At the PBE0 level, Mg on Hf's site next to Sn on Hf's site in monoclinic HfO2 (space group P21/c) (remark: the host may rearrange around Mg_Hf–Sn_Hf(+1); a lower state of Mg_Hf–Sn_Hf(+1) may be missing; the host may rearrange around Mg_Hf(+1)) shows a binding energy of the complex for Mg_{Hf}^• + Sn_{Hf}^× → (Mg_{Hf}-Sn_{Hf})^• (> 0 is attractive) of 0.31 eV.